Computed values

formula, space group, case, theory, result
PaON, Pnma, no spin, r2SCAN+rVV10, formation energy from the elements -2.9 eV/atom
VB (vanadium monoboride), Cmcm, on the lattice of MoB, LDA (VWN), density of states within about 0.2 eV of the Fermi energy 0.380 states/eV per atom; average Fermi velocity 3.337 10⁵ m/s